L12-ordered Fe3Pt
functional: HSE06
remark: doubtful: the run may have ended in a false, metastable or unconverged electronic or spin state
lowest optical-branch frequency at the BZ center (negative for an imaginary mode): 133.3 1/cm

cubic Cu1 Pd2 Sn1 [Fm-3m, cubic], with the lattice vectors of HfPd2Sn
functional: HSE06
lowest optical-branch frequency at the BZ center (negative for an imaginary mode): 71.45 1/cm